At the r2SCAN+rVV10 with HSE06 band edges level, cubic ZnTe(110) with a B2 TmTl(110) overlayer (remark: this method failed a lab check: a barrier's change between two metals on one substrate; 4f levels left out) shows a Schottky barrier Φ_n of 0.897 eV and a Schottky barrier Φ_p of 1.14 eV.
According to r2SCAN, Mg4Sn3 (No. 71) has a C11 of 71.4 GPa, a C12 of 30.6 GPa, a C13 of 39.7 GPa, a C22 of 91.4 GPa, a C23 of 30.5 GPa and a C33 of 80.3 GPa.
At the r2SCAN+rVV10 level, NaTlO (Pmmn) shows an average volume per atom of 19.4 Å3/atom.
According to r2SCAN+rVV10, B2 LiTl(110)/zircon-type ZrSiO4(110) has a closest atomic contact across the interface of 1.77 Å and an interface dipole of -0.66 eV.
According to r2SCAN, Y3Sc2Ge3 (No. 193) has a density of 5.19 g/cm3, a decomposition energy ΔE_d (compound minus competing phases) of 2 meV atom⁻¹, a crystal binding energy relative to isolated atoms of 4.93 eV per atom and a D(E_F) of 0.48 per eV per atom.
At the r2SCAN level, Mg6RhIr (Pmm2) shows a volume-normalized absorption cross section of a small nanosphere in water (400–700 nm) of 19 μm²/μm³ and a volume-normalized absorption cross section of a small nanosphere in water (700–1350 nm) of 5.4 μm²/μm³.
At the r2SCAN+rVV10 level, amorphous Si–B–C–H (10 at.% Si, 42 at.% B, 41 at.% C and 7 at.% H, ρ = 2.721 g/cm³) (remark: a learned potential made the glass; the glass is under strong stress; this method failed its lab check; its conductivities tend to be low) shows an Allen–Feldman thermal conductivity κ_AF at T = 600 K of 2.25 W m-1 K-1.
At the HSE06 level, the Ba2Al2S5(010) surface (No. 15) (top layer S, then 2 S, from the bulk band edges) shows an E_vac − E_VBM of 6.36 eV.